{"compound": "ThY3K3Te8", "space_group": "R-3m", "method": "r²SCAN+rVV10", "conventional cell volume (hexagonal axes) [Å³]": 1680, "number of formula units Z": 3}